Computed values

Ge3SeS2 (P21/m), As_Ge defect, site 2e at 0.34 0.25 0.83 | r2SCAN+rVV10 with HSE06 band edges (remark: further charges may be stable) | (1−/1+) defect level above the top of the valence band 0.62 eV | (1−/1+) defect level below the bottom of the conduction band 0.28 eV